Computed values

Compound & Space group & Method & Remark & Calculated band gap [eV] & observed \\
\hline
CaPdPtGe$_{2}$ & I-4m2 & r2SCAN meta-GGA & - & 0.0 & - \\
NbMoO$_{5}$ & P4/nmm & mBEEF & doubtful: a missing or small moment may come from starting with too little spin, or none & 0.0 & - \\
KSbO3-type potassium bismuthate & - & HSE06 hybrid DFT & - & 2.1 & KBiO3 (phase not stated): band gap 2.04 eV \\
HgAt$_{3}$ & C2 & r2SCAN+rVV10 & - & 1.1 & - \\
Hf$_{4}$NiCuAs$_{2}$ & Pm & r2SCAN meta-GGA & - & 0.0 & - \\
scheelite-type NaErW$_{2}$O$_{8}$ & I-4 & HSE06 hybrid DFT & 4f levels left out & 5.3 & - \\
Cs$_{3}$Ca$_{2}$PbF$_{9}$ & P-3m1 & HSE06 hybrid DFT & - & 6.7 & - \\
Ga$_{2}$Se$_{2}$Te & I4$_{1}$md & r2SCANh & - & 2.7 & - \\